Ga2Ba3 [Cmmm]
functional: DFT-r2SCAN
44 component of the elastic stiffness tensor in Voigt notation: 12.5 GPa
55 component of the elastic stiffness tensor in Voigt notation: 15.1 GPa
66 component of the elastic stiffness tensor in Voigt notation: 4.3 GPa